## IrRhAl2 [Fm-3m, no. 225]
PBEsol results
cell volume (Z = 4): 212.0 Å³

## Pd3MgIn2 [P-3m1]
AM05 results
cell volume: 100.7 Å³
number of formula units Z: 1

## ZrBi [P4/nmm, no. 129]
r2SCAN results
cell volume V: 103.5 Å³
number of atoms in the cell: 4

## Cd4S3Te [Cm, no. 8]
PBEsol results
cell volume: 429.7 Å³
number of atoms in the cell: 16
volume per atom: 26.85 Å³

## Mg6Ni3Zn2InSb3Te6 [P3m1, no. 156]
r2SCAN results
conventional cell volume: 481.3 Å³
number of formula units Z: 1
volume per atom: 22.92 Å³

## SrTaO3 [I4/mcm, no. 140]
r2SCAN results
cell volume V (Z = 4): 261.4 Å³
volume per atom: 13.07 Å³

## BiVO4 [Pnna]
r2SCAN results
conventional cell volume (Z = 4): 311.3 Å³

## TaCr2N [Cmmm, no. 65]
AM05 results
unit-cell volume: 91.03 Å³
number of atoms in the cell: 8

## NbWCo2 [P-3, no. 147]
r2SCAN results
unit cell volume: 1124 Å³
number of formula units Z: 20

## ScIn3S6 [R3, no. 146]
r2SCANh results
volume of the conventional unit cell (hexagonal axes): 656.7 Å³
number of atoms in the cell: 30

## Cd4Hg2SeTe5 [Cm, no. 8]
PBEsol results
unit cell volume: 801.2 Å³
number of atoms in the cell: 24
volume per atom: 33.38 Å³

## Ni (nickel)
PBEsol results
volume of the conventional unit cell (4 atoms): 41.48 Å³

## Li3NbO4 (trilithium niobate) [P2/c, no. 13]
PBEsol results
cell volume (Z = 2): 147.3 Å³
volume per atom: 9.209 Å³

## HfRuCoNi [F-43m, no. 216]
PET-OMat-S (machine-learned potential) results
conventional cell volume (16 atoms): 226.6 Å³

## graphite (C) [P63/mmc]
r2SCAN+rVV10 results
unit cell volume: 34.69 Å³
number of atoms in the cell: 4

## Sn2GeSi [Pmm2, no. 25]
r2SCAN results
conventional cell volume: 111.4 Å³
number of atoms in the cell: 4
volume per atom: 27.85 Å³